Task: estimate the LDA result for Mg3Y2As4 (P-43m).
Answer: hole conductivity effective mass (directional harmonic mean) 0.444 m0

Task: estimate the r2SCAN result for Na2La2Si3O10 (I4/mmm) (-2.4% biaxial strain in the (001) plane, other dimensions held).
Answer: hole conductivity effective mass (directional harmonic mean) 1.241 m0, ΔE vs. the undeformed cell 19.08 meV atom⁻¹ and average in-plane stress (tensile positive) -12.67 GPa

Q: What does TASK give for antifluorite disodium selenide?
A: The hole conductivity effective mass (directional harmonic mean) is 1.262 m0.

Q: What does WC give for Mg2SSe (P4/mmm) (uniaxially strained by +1.5% along [110], zero transverse strain)?
A: The hole conductivity effective mass (directional harmonic mean) is 0.399 m0.

Q: What does LDA give for GaAl2P2As (P3m1) (+2% (0001) biaxial strain)?
A: The hole conductivity effective mass (directional harmonic mean) is 0.259 m0, the ΔE vs. the undeformed cell is 9.331 meV atom⁻¹ and the average in-plane stress (tensile positive) is 3.514 GPa.

Q: What does optB88-vdW give for ScInN2 (R-3m)?
A: The hole conductivity effective mass (directional harmonic mean) is 0.429 m0.

Q: What does PBE+D3 give for Mg3Zn5S4Se4 (Pm)?
A: The hole conductivity effective mass (directional harmonic mean) is 0.396 m0.

Task: estimate the PBE result for Sc2YAl2N5 (C2/m).
Answer: hole conductivity effective mass (directional harmonic mean) 0.423 m0

Q: What does GLLB-SC give for a sheet of GeSnS2Se2 (+1.2% uniaxial strain along a shortest lattice vector)?
A: The hole conductivity effective mass (directional harmonic mean) is 0.498 m0.

Q: What does PBEsol give for O3-NaScO2 (R-3m)?
A: The hole conductivity effective mass (directional harmonic mean) is 0.970 m0.

Task: estimate the PBEsol result for RbInS2 (I-42d) (pressure: 3 GPa).
Answer: hole conductivity effective mass (directional harmonic mean) 0.607 m0

Q: What does PBEsol give for zinc silicon nitride (R-3m) (+1.6% (0001) biaxial strain, out-of-plane dimension fixed)?
A: The hole conductivity effective mass (directional harmonic mean) is 0.674 m0, the ΔE vs. the undeformed cell is 8.018 meV atom⁻¹ and the average in-plane stress (tensile positive) is 10.04 GPa.

Task: estimate the PBEsol result for Al3BN4 (Cm).
Answer: hole conductivity effective mass (directional harmonic mean) 0.815 m0 and highest Gamma-point phonon wavenumber of the calculated cell 831.1 1/cm

Task: estimate the PBEsol result for SrCaMg4Sb4 (C2/m).
Answer: hole conductivity effective mass (directional harmonic mean) 0.213 m0, G_Hill 27.04 GPa, E_VRH 66.70 GPa, highest Gamma-point phonon wavenumber of the calculated cell 278.5 1/cm, excess enthalpy over a mechanical mixture of P-3m1 CaMg2Sb2 and P-3m1 SrMg2Sb2 3.870 meV atom⁻¹ and Poisson's ratio (Hill) 0.233

Q: What does PBEsol give for cubic perovskite cesium calcium tribromide (Pm-3m) (remark: doubtful)?
A: The hole conductivity effective mass (directional harmonic mean) is 1.277 m0.

Task: estimate the PBE result for LaYAl2O6 (R32) (remark: doubtful).
Answer: hole conductivity effective mass (directional harmonic mean) 1.014 m0